Calculated properties

[r2SCAN meta-GGA] F8 Sr2 Y1 (P-1): mean atomic volume = 13.7 Å³ per atom
[r²SCAN+rVV10] Au1 Te6 V2 (C2/m): (ρλ)_max (worst transport axis) = 142 ×10⁻¹⁶ Ω m²
[r²SCAN+rVV10 shifted to the HSE06 gap] K3 Np1 S6 Sr2 (C2/m): theoretical absorption onset relative to the band gap = 0.45 eV, threshold energy for direct absorption of 10 per micrometer = 2.92 eV, direct contribution to the absorption coefficient at 589 nm = 0.038 per μm, photovoltaic efficiency limit of a 0.5 μm film from direct optical transitions = 11.2 %
[r²SCAN+rVV10] Br1 F1 I1 Pu1 (R3m): average QTAIM charge of Pu = 2.04 e, average QTAIM charge of I = -0.57 e, average QTAIM charge of Br = -0.65 e, average QTAIM charge of F = -0.81 e
[r²SCAN+rVV10 shifted to the HSE06 gap] La1 Sb1 Te1 (Pnma): a-axis refractive index at 589 nm = 5.01, refractive index nb at 589 nm = 4.37, real part of the refractive index for E ∥ c at 589 nm = 3.88
[r²SCAN+U] Mg1 Mn2 O12 Si4 (C2): stiffness matrix element C11 = 235 GPa, stiffness matrix element C12 = 97.6 GPa, stiffness matrix element C13 = 82.7 GPa, stiffness matrix element C22 = 213 GPa, stiffness matrix element C23 = 81.3 GPa, stiffness matrix element C33 = 274 GPa
[DFT (PBEsol)] Co4Ni4N (I4/mmm), 1 + 1 superlattice: formation enthalpy = 0.02 eV per atom
[r²SCAN+U] Al1 O8 Ta1 W2 (P2/c): average QTAIM charge of Al = 2.60 e, average QTAIM charge of Ta = 3.04 e, average QTAIM charge of W = 2.54 e, average QTAIM charge of O = -1.34 e